When MoCo3Si2 [P4/mmm] is calculated with SevenNet-l3i5 (machine-learned potential), the C44 is 156.2 GPa, the isotropic Poisson ratio (VRH) is 0.378, the longitudinal acoustic velocity (polycrystalline average) is 7.472 km s⁻¹, the transverse elastic wave velocity in the polycrystal is 3.311 km s⁻¹ and the Debye temperature from elastic constants is 492.0 K.

When tetragonal Nb2ZnLaO7Cl [P4/mmm, No. 123] is calculated with PET-OMat-S (machine-learned potential), the C44 is 28.19 GPa, the isotropic Poisson ratio (VRH) is 0.342, the longitudinal acoustic velocity (polycrystalline average) is 6.420 km s⁻¹, the transverse elastic wave velocity in the polycrystal is 3.143 km s⁻¹ and the Debye temperature from elastic constants is 423.1 K.

We ran MACE-MPA-0 (machine-learned potential) on tetragonal CuZrY [P4/nmm, No. 129] and found that its C44 is 27.82 GPa, its isotropic Poisson ratio (VRH) is 0.377, its longitudinal acoustic velocity (polycrystalline average) is 4.063 km s⁻¹, its transverse elastic wave velocity in the polycrystal is 1.805 km s⁻¹ and its Debye temperature from elastic constants is 213.8 K.

When trigonal Ga2Cu3 [P-3m1, No. 164] is calculated with PET-MAD-S 1.6 (machine-learned potential), the C44 is 43.20 GPa, the isotropic Poisson ratio (VRH) is 0.345, the longitudinal acoustic velocity (polycrystalline average) is 4.552 km s⁻¹, the transverse elastic wave velocity in the polycrystal is 2.214 km s⁻¹ and the Debye temperature from elastic constants is 307.4 K.

We ran PET-OMat-S (machine-learned potential) on BaAgGaSn2 [I4mm] and found that its C44 is 28.30 GPa, its isotropic Poisson ratio (VRH) is 0.304, its longitudinal acoustic velocity (polycrystalline average) is 3.297 km s⁻¹, its transverse elastic wave velocity in the polycrystal is 1.748 km s⁻¹ and its Debye temperature from elastic constants is 193.0 K.

We ran PET-OMat-S+D3(BJ) (machine-learned potential) on tetragonal Al2PAs [I-42d, No. 122] and found that its C44 is 56.53 GPa, its isotropic Poisson ratio (VRH) is 0.275, its HV (empirical estimate) is 6.477 GPa, its longitudinal acoustic velocity (polycrystalline average) is 6.684 km s⁻¹, its transverse elastic wave velocity in the polycrystal is 3.723 km s⁻¹ and its Debye temperature from elastic constants is 444.3 K.

We ran PET-OMat-S (machine-learned potential) on tetragonal MoTi5Sb2 [P-4m2, No. 115] and found that its C44 is 39.54 GPa, its isotropic Poisson ratio (VRH) is 0.331, its longitudinal acoustic velocity (polycrystalline average) is 5.297 km s⁻¹, its transverse elastic wave velocity in the polycrystal is 2.660 km s⁻¹ and its Debye temperature from elastic constants is 343.1 K.

When tetragonal ZnCdO2 [P-4m2, No. 115] (on the lattice of MgZnO2) is calculated with GGA-PBEsol (remark: doubtful), the C44 is -279.4 GPa.

We ran PET-MAD-S 1.6 (machine-learned potential) on tetragonal CuPd2Pt [P4/mmm, No. 123] and found that its C44 is 86.60 GPa, its isotropic Poisson ratio (VRH) is 0.353, its longitudinal acoustic velocity (polycrystalline average) is 4.437 km s⁻¹, its transverse elastic wave velocity in the polycrystal is 2.115 km s⁻¹ and its Debye temperature from elastic constants is 292.4 K.

We ran MACE-MPA-0 (machine-learned potential) on tetragonal Ru3MoNbV [P4mm, No. 99] and found that its C44 is 55.24 GPa, its isotropic Poisson ratio (VRH) is 0.341, its longitudinal acoustic velocity (polycrystalline average) is 5.729 km s⁻¹, its transverse elastic wave velocity in the polycrystal is 2.817 km s⁻¹ and its Debye temperature from elastic constants is 381.9 K.

When trigonal Sn2NbBa3O9 [P-3m1, No. 164] is calculated with SevenNet-0 (machine-learned potential), the C44 is 71.45 GPa, the isotropic Poisson ratio (VRH) is 0.229, the longitudinal acoustic velocity (polycrystalline average) is 5.501 km s⁻¹, the transverse elastic wave velocity in the polycrystal is 3.263 km s⁻¹ and the Debye temperature from elastic constants is 436.4 K.

We ran MACE-MPA-0 (machine-learned potential) on trigonal NiCo4Pt [P3m1, No. 156] and found that its C44 is 72.88 GPa, its isotropic Poisson ratio (VRH) is 0.303, its longitudinal acoustic velocity (polycrystalline average) is 5.428 km s⁻¹, its transverse elastic wave velocity in the polycrystal is 2.885 km s⁻¹ and its Debye temperature from elastic constants is 418.6 K.

We ran PET-OMat-S (machine-learned potential) on rhombohedral Gd2B [R-3m, No. 166] and found that its C44 is 6.25 GPa, its isotropic Poisson ratio (VRH) is 0.350, its longitudinal acoustic velocity (polycrystalline average) is 2.691 km s⁻¹, its transverse elastic wave velocity in the polycrystal is 1.294 km s⁻¹ and its Debye temperature from elastic constants is 146.1 K.

When tetragonal Pb2In2KCs [P4mm, No. 99] is calculated with HSE, the C44 is 4.87 GPa, the isotropic Poisson ratio (VRH) is 0.271, the longitudinal acoustic velocity (polycrystalline average) is 1.983 km s⁻¹, the transverse elastic wave velocity in the polycrystal is 1.111 km s⁻¹ and the Debye temperature from elastic constants is 108.6 K.

We ran EAM (force field) on Pt3Pd2Cu [P-3m1] and found that its C44 is 52.90 GPa, its isotropic Poisson ratio (VRH) is 0.382, its longitudinal acoustic velocity (polycrystalline average) is 4.383 km s⁻¹, its transverse elastic wave velocity in the polycrystal is 1.917 km s⁻¹ and its Debye temperature from elastic constants is 266.4 K.

When tetragonal GaNi2Zn [P4/mmm, No. 123] is calculated with PET-OMat-S (machine-learned potential), the C44 is 94.87 GPa, the isotropic Poisson ratio (VRH) is 0.342, the longitudinal acoustic velocity (polycrystalline average) is 5.100 km s⁻¹, the transverse elastic wave velocity in the polycrystal is 2.498 km s⁻¹ and the Debye temperature from elastic constants is 363.2 K.